Crystal; Space group; Theory; Volume of the unit cell (Z = 2) [Å³]
Cu4CrTiO6; Cm; r²SCAN+U; 275.8